Calculated properties

orthorhombic Fe3Mn2Pd3 (Pmmm) was studied in r²SCAN (remark: not the ground state), where its net magnetic moment equals 18.24 μB/formula unit.